At the r2SCAN meta-GGA level, triclinic Ag2CuN4O12(0 1 1) in P-1 (outermost layer 2 O, subsurface O, from the bulk band edges) shows a CBM depth below vacuum of 5.29 eV.
According to r2SCAN meta-GGA, the (111) surface of AgBiFe2O6(O2) in P1 (ending in O over FeO, from the bulk band edges) has a CBM depth below vacuum of 5.74 eV.
At the HSE06 hybrid DFT level, rhombohedral CrLaO3(10-14) (outermost layer O, subsurface LaCrO, from the bulk band edges) shows a CBM depth below vacuum of 1.85 eV.
At the r2SCAN meta-GGA level, orthorhombic cadmium zinc oxide CdZn3O4(1 0 0) in Pmn21 (outermost layer O, subsurface 2 Zn, from the bulk band edges) shows a CBM depth below vacuum of 5.63 eV.
At the HSE06 hybrid DFT level, the (10-1) surface of ZnC4N2S4O8F12 in P21/c (ending in F (out of OF) over F (out of NF), C, F, O, SF, O, N (out of NF), CF, O (out of OF), F, O, S, Zn, S, O, F, OF, CF, NF, C, O, F, SF, O, O, SF, F, O, C, NF, CF, OF and F, from the bulk band edges) shows a CBM depth below vacuum of 1.39 eV.
According to HSE06 hybrid DFT, gray Se(11-20) (outermost layer 2 Se, subsurface Se, from the bulk band edges) has a CBM depth below vacuum of 3.82 eV. Experimentally, Se (hexagonal, P3121) has a surface electron affinity of 4.73 eV.
At the GGA-PBEsol level, the (001) surface of B-Ta2O5 in C2/c (10.7 Å film) shows a CBM depth below vacuum of 5.25 eV. In experiments on Ta2O5 (phase not stated), the surface electron affinity is 3.3 eV.
At the HSE06 hybrid DFT level, B20 RuSi(1 0 0) (outermost layer Ru, subsurface Si, from the bulk band edges) shows a CBM depth below vacuum of 3.95 eV.
At the r2SCAN meta-GGA level, tetragonal barium terbium niobium oxide Ba2TbNbO6(1 0 0) in I4/m (outermost layer O, subsurface O and Ba2TbNbO2, from the bulk band edges) (remark: 4f levels left out) shows a CBM depth below vacuum of 2.50 eV.
According to r2SCAN+rVV10, tetragonal indium gallium arsenide In2GaAs3(1 1 6) in I-4m2 (outermost layer In2GaAs3, subsurface In2GaAs3, from the bulk band edges) has a CBM depth below vacuum of 4.79 eV.
At the r2SCAN meta-GGA level, glaserite-type Mo2NaCs3O8(0001) (outermost layer half a plane of Cs, subsurface O, from the bulk band edges) shows a CBM depth below vacuum of 1.70 eV.
At the HSE12s level, Se(S) (next to 2 Te and 1 Zr) in a sheet of ZrTeS4 (1/48 substitution) (remark: doubtful: the cells may differ in a second way, such as a distortion that only some of them made, so their differences needn't come from the stated change) shows a CBM depth below vacuum of 4.66 eV.